DFT results

## Sr<sub>3</sub>In<sub>2</sub> (I4/mmm)
r2SCAN+rVV10, from the optical spectrum results
Drude plasma energy ħω_p: 4.13 eV